r²SCAN+rVV10 with HSE06 band edges run on Cs3Tb2DyS6 (C2/m), Mg_Tb center finished: unpaired electrons outside 4f shells (charge +1) = 0.00, unpaired electrons outside 4f shells (charge 0) = 1, unpaired electrons outside 4f shells (charge -1) = 0.00
r²SCAN with HSE06 band edges run on anorthite (CAS2) (P-1), Nd_Ca center, crystallographic site 2i, (x, y, z) = (0.19, 0.08, 0.08) (remark: further charges may be stable) finished: unpaired electrons outside 4f shells (charge +1) = 0.00, unpaired electrons outside 4f shells (charge 0) = 1
r²SCAN with HSE06 band edges run on olivine Mg2GeO4, Sm on Mg's site, site 4c at 0.22 0.25 0.49 finished: unpaired electrons outside 4f shells (charge +1) = 0.00, unpaired electrons outside 4f shells (charge 0) = 1, unpaired electrons outside 4f shells (charge -1) = 0.00
r²SCAN with HSE06 band edges run on Tb3CuSnS7 (P63), Sn on Tb's site finished: unpaired electrons outside 4f shells (charge +1) = 0.00, unpaired electrons outside 4f shells (charge 0) = 1, unpaired electrons outside 4f shells (charge -1) = 0.00